{"compound": "NaLiHgO2", "space_group": "Cccm", "method": "r²SCAN", "magnetization M [μ_B/atom]": 0.00}
{"compound": "RuHf6As2", "space_group": "P-62m", "method": "r²SCAN", "reflectance at 450 nm [%]": 49, "reflectance at 550 nm [%]": 51, "reflectance at 633 nm [%]": 58, "reflectance at 650 nm [%]": 59}
{"compound": "CrSrTeO6", "space_group": "P-31c", "method": "r²SCAN", "ΔE_hull [meV/atom]": 13, "atomisation energy per atom [eV per atom]": 4.79, "D_calc [g/cm3]": 4.93, "formation energy E_f calculated with spin–orbit coupling (SOC) [eV per atom]": -2.049}
{"compound": "Ni2YLaP2", "space_group": "P-3m1", "system": "(0001)-oriented surface, top layer half a plane of La, then NiP", "method": "r²SCAN", "work function φ [eV]": 2.26}
{"compound": "Ga3Au2La", "space_group": "C2/m", "method": "r²SCAN", "ρ × λ (worst axis) [×10⁻¹⁶ Ω m²]": 26.1}
{"compound": "MgNaAgSnS4", "space_group": "I-4", "method": "HSE06", "calculated direct gap E_g,dir [eV]": 2.585}
{"compound": "Ga4Co4Y3", "space_group": "I-43m", "method": "r²SCAN", "maximum local spin magnetic moment μ_spin within a sphere [Bohr magnetons]": 1.21, "total energy of the lowest non-AM ordering minus that of the lowest AM ordering [meV per magnetic atom]": -1.1}
{"compound": "Au2Co3Ta2", "space_group": "R-3m", "method": "r²SCAN", "volume-normalised absorption cross-section of a small spherical particle in water over 400–700 nm [μm²/μm³]": 11, "volume-normalised absorption cross-section of a small spherical particle in water over 700–1350 nm [μm²/μm³]": 4.1}
{"compound": "anhydrite (CaSO4)", "system": "+1.6% uniaxial deformation along [100]", "method": "HSE06+BSE", "binding energy of the first direct exciton [eV]": 1.544, "E_opt (first bright exciton) [eV]": 7.257, "n at 589 nm including e–h interaction": 1.705, "expt.": "unstrained CaSO4 (Cmcm): refractive index 1.57 (anhydrous)"}
{"compound": "NaAg2F3", "space_group": "Pmmn", "method": "r²SCAN", "average QTAIM charge of Na [e]": 0.90, "average QTAIM charge of Ag [e]": 0.73, "average QTAIM charge of F [e]": -0.78}
{"compound": "VS2", "space_group": "P6_3mc", "method": "optB88-vdW", "magnetization M [μ_B/atom]": 0.19}
{"compound": "SnZnSr2S5", "space_group": "Cmc2_1", "method": "r²SCAN", "Froehlich coupling parameter of the electron polaron": 1.42, "polaron binding energy for electrons [meV]": 38, "electron polaron effective mass [m_0]": 0.36, "α_h": 2.17, "E_bind of the hole polaron [meV]": 62, "m* (hole polaron) [m_0]": 1.1}
{"compound": "crystalline TiZrC2/amorphous Al2O3 interface, with 7 O/nm² at the interface", "method": "r2SCAN with HSE06 band edges", "remark": "a learned potential made the glass; doubtful", "p-type SBH [eV]": 4.114}
{"compound": "GaY4Si3", "space_group": "Pmm2", "method": "r²SCAN", "Y 4d PDOS at E_F (states/eV/Y atom)": 0.74, "Ga 4s PDOS at E_F (states/eV/Ga atom)": 0.011, "Ga 4p PDOS at E_F (states/eV/Ga atom)": 0.24, "Si 3p PDOS at E_F (states/eV/Si atom)": 0.15}
{"compound": "Fr3WH7", "space_group": "Fmm2", "method": "r²SCAN", "formation energy [eV per atom]": -0.15}
{"compound": "SrGaBO3F2", "space_group": "P-62c", "method": "r²SCAN", "D_calc [g/cm3]": 4.66, "E_hull (compound itself excluded from the hull) [meV/atom]": 36, "atomisation energy per atom [eV per atom]": 5.66}